DFT results

Within r2SCAN+rVV10, Rb2H2TeSe (C2/m, monoclinic) is found to have a net spin moment of 0.00 Bohr magnetons per atom.
Within PBE, hcp Zn (-2.4% biaxial strain parallel to (0001)) is found to have a calculated VBM–CBM gap of 0.00 eV. In the lab, unstrained Zn (P63/mmc) shows a band gap of 0 eV (a metal, no gap).
NaHg2ScO4 (P2/m, monoclinic) was studied in r²SCAN, where its mass density equals 7.49 g/cc, its energy relative to the most stable decomposition products equals 22 meV atom⁻¹ and its cohesive energy (E_coh) equals 3.91 eV per atom.
Within PBEsol, ThRhIn (P-62m, hexagonal) is found to have a mass density of 11.36 g/cc and an electronic density of states at the Fermi level N(EF) of 0.74 per eV per atom.
CsScI3 (P63/mmc, hexagonal) was studied in r2SCAN+rVV10, where its mass density equals 4.65 g/cc, its energy relative to the most stable decomposition products equals 35 meV atom⁻¹ and its cohesive energy (E_coh) equals 3.37 eV per atom.
Within SevenNet-l3i5 (machine-learned potential), rock-salt TiN (Fm-3m) (-2% uniaxial strain along [111]) is found to have an E_strained − E_unstrained of 3.922 meV atom⁻¹ and an applied uniaxial stress (σ > 0 for tension) of -6.451 GPa.
Within r2SCAN+rVV10, TlCdAsS3 (Pmn21, orthorhombic) is found to have a volume per atom of 27.0 Å³ per atom.
CsNaPt (Pnma) was studied in PBE, where its volume per atom equals 31.9 Å³ per atom.
Nb3B2C (Cmmm) was studied in r²SCAN, where its mass density equals 7.47 g/cc, its cohesive energy (E_coh) equals 7.26 eV per atom and its electronic density of states at the Fermi level N(EF) equals 0.492 per eV per atom.
reidite-type HfSiO4 was studied in r²SCAN, where its bulk modulus equals 257 GPa.
Ga3BP4 (P-43m, cubic) was studied in PBEsol, where its bulk modulus equals 99 GPa.
Li2BaCdAs2 (P3m1, trigonal) (compare: elements) was studied in BEEF-vdW, where its DFT formation energy E_form (BEEF-vdW) equals -0.783 eV per atom and its BEEF-vdW ensemble standard deviation of the formation energy equals 0.124 eV per atom.
Within PBE with saddles, 10 nm thick TiN with Σ5(210) grain boundaries decorated with both Si and S is found to have a log10 TTF (hours) of 9.81 and a Cu migration barrier of 1.21 eV.
La2ZnO2Te2 (P-4m2, tetragonal) (temperature: 300, grain: 20) was studied in Boltzmann equation in PET-MAD, on a structure that the potential relaxed and DFT didn't, where its mean phonon thermal conductivity κph at 300 K from the Peierls-Boltzmann equation with a learned interatomic potential equals 4.59 W m-1 K-1, its phonon thermal conductivity in the direction of highest conductivity at 300 K from Boltzmann transport calculations with an ML potential equals 5.56 W m-1 K-1, its lattice thermal conductivity along the least conductive direction at 300 K (BTE, machine-learned potential) equals 2.64 W m-1 K-1, its κph anisotropy ratio (max/min, 300 K, MLFF + BTE) equals 2.11, its κL,avg (300 K, isotopically pure, BTE, MLIP) equals 4.64 W m-1 K-1 and its average fractional linewidth Γ/ω at T = 300 K from the phonon BTE with an ML potential equals 1.8 %.
Within HSE06, CsKSn2Bi2 (P3m1) is found to have a calculated direct band gap of 0.30 eV, a mass density of 5.53 g/cc and an energy relative to the most stable decomposition products of 6 meV atom⁻¹.
Within r²SCAN, GaVO3 (R-3, rhombohedral) is found to have a formation energy per atom of -2.33 eV per atom.